DFT results

Q: What does PBEsol+DMFT give for VMo (Pm-3m)?
A: The electronic heat capacity coefficient γ is 3.462 mJ/(mol K²).

Task: estimate the r2SCAN meta-GGA result for CuCd2(PO4)2 (P-1).
Answer: vibrational entropy (50 K) 23 J/(mol K), vibrational entropy (100 K) 75 J/(mol K), vibrational entropy (200 K) 173 J/(mol K), vibrational entropy (298 K) 252 J/(mol K), vibrational entropy (600 K) 432 J/(mol K) and vibrational entropy (1000 K) 584 J/(mol K)

Q: What does r2SCAN meta-GGA give for AgCuHgSnS4 (I-4)?
A: The isochoric heat capacity (50 K) is 74.4 J/(mol K), the isochoric heat capacity (100 K) is 124.0 J/(mol K), the isochoric heat capacity (200 K) is 170.4 J/(mol K), the isochoric heat capacity (298 K) is 185.6 J/(mol K), the isochoric heat capacity (600 K) is 196.0 J/(mol K) and the isochoric heat capacity (1000 K) is 198.4 J/(mol K).

Q: What does PBEsol+DMFT give for PbRhO3 (P63/mmc)?
A: The electronic heat capacity coefficient γ is 11.120 mJ/(mol K²).

Task: estimate the r2SCAN meta-GGA result for V2CoNi9 (P4/mmm).
Answer: energy above hull 40 meV/atom, cohesive energy 4.78 eV/atom, states at Fermi level 0.41 per eV per atom, unenhanced Sommerfeld coefficient 11.5 mJ/(mol K²) and density 8.82 g/cm³

Q: What does r2SCAN meta-GGA give for La2PtGe6 (C2/m)?
A: The energy above hull is 7 meV/atom, the cohesive energy is 4.79 eV/atom, the states at Fermi level is 0.22 per eV per atom, the unenhanced Sommerfeld coefficient is 4.59 mJ/(mol K²), the density is 7.74 g/cm³ and the formation energy with spin-orbit coupling is -0.693 eV/atom.

Q: What does r2SCAN, harmonic, at constant volume give for Sr2Ca2Dy2NiAl2O11 (C2/m)?
A: The harmonic heat capacity at 298 K by r2SCAN is 390 J/(mol K).

Q: What does r2SCAN meta-GGA give for Pd2AuAl2 (Cmc21)?
A: The energy above hull is 81 meV/atom, the cohesive energy is 4.42 eV/atom, the states at Fermi level is 0.32 per eV per atom, the unenhanced Sommerfeld coefficient is 3.75 mJ/(mol K²), the density is 10.05 g/cm³ and the formation energy with spin-orbit coupling is -0.671 eV/atom.